{"formula": "BaCuB₂O₅", "sg": "C2", "xc": "r2SCAN+D4", "spin moment of Cu [μB]": 0.67}